DFT results

Formula, Space group, Method, Result
AgBiCa2Se4, "P2/m, #10", r2SCAN+rVV10, formation energy from the elements -1.25 eV/atom
Br2Cu3O6Se2, "C2/m, #12", r2SCAN+rVV10, maximum phonon frequency 839 cm-1; phonon band centre 305 cm-1; Debye temperature from the mean lattice vibrational frequency 586 K; largest gap in the phonon spectrum 59 cm-1; ZPE 56.8 meV atom⁻¹; specific isochoric heat capacity cv at T = 298 K 0.431 J/(g K)
TiTaN3, Pnma, r²SCAN, net magnetization 0.00 μB/atom
Mn2PtRh, "I4/mmm, #139", r²SCAN, DOS at EF with SOC 0.98 per eV per atom; cohesive energy Ec including the spin-orbit interaction 4.80 eV/atom